First-principles data

## SrZrF6 (Cmme), Li on Sr's site
r2SCAN with HSE06 band edges results
charge-state transition level (+/0) referenced to the VBM: 0.79 eV
charge-state transition level (+/0) under the CBM: 7.93 eV
charge-state transition level (0/-) referenced to the VBM: 0.98 eV
charge-state transition level (0/-) under the CBM: 7.74 eV

## Li8TaNb7O24 (R3), Ta vacancy
r2SCAN with HSE06 band edges results
remark: further charges may be stable
charge-state transition level (3+/2+) referenced to the VBM: 1.29 eV
charge-state transition level (3+/2+) under the CBM: 3.74 eV
charge-state transition level (2+/0) referenced to the VBM: 1.45 eV
charge-state transition level (2+/0) under the CBM: 3.59 eV
charge-state transition level (0/5-) referenced to the VBM: 2.42 eV
charge-state transition level (0/5-) under the CBM: 2.62 eV

## beta-Ga2O3 (C2/m), In on Ga's site next to a vacancy of Ga
DFT (r2SCAN) results
remark: In_Ga–v_Ga(+1) can rearrange into a lower defect; In_Ga–v_Ga can rearrange into a lower defect; the host may rearrange around In_Ga–v_Ga(+1)
charge-state transition level (+/0) referenced to the VBM: -0.06 eV

## Ti2SnO6 (P-31m), Sn self-interstitial
hybrid DFT (HSE06) results
remark: further charges may be stable
charge-state transition level (+/0) referenced to the VBM: 3.47 eV
charge-state transition level (+/0) under the CBM: 0.00 eV

## chalcopyrite-type CuPN2, N vacancy
DD-RSH-CAM results
charge-state transition level (+/0) referenced to the VBM: 1.12 eV
charge-state transition level (+/0) under the CBM: 3.01 eV
charge-state transition level (0/-) referenced to the VBM: 2.17 eV
charge-state transition level (0/-) under the CBM: 1.96 eV

## ferroelectric orthorhombic hafnium oxide, defect pair of a F substitutional on O and a Sr substitutional on Hf
hybrid DFT (HSE06) results
remark: the host may rearrange around F_O–Sr_Hf(+1)
charge-state transition level (+/-) referenced to the VBM: 1.03 eV
charge-state transition level (+/-) under the CBM: 5.05 eV

## ferroelectric lithium niobate (R3c), Nb self-interstitial
hybrid DFT (HSE06) results
remark: further charges may be stable
charge-state transition level (+/-) referenced to the VBM: 4.26 eV
charge-state transition level (+/-) under the CBM: 0.87 eV

## Si33.33O66.67 glass (at.%), Se substitutional on O, mean of the individual site values
hybrid DFT (HSE06) results
remark: this method failed its lab check; a learned potential made the glass; HSE06 spreads holes too much in silica
charge-state transition level (2+/+) referenced to the VBM: 0.49 eV
charge-state transition level (2+/+) under the CBM: 7.01 eV
charge-state transition level (+/0) referenced to the VBM: 1.93 eV
charge-state transition level (+/0) under the CBM: 5.56 eV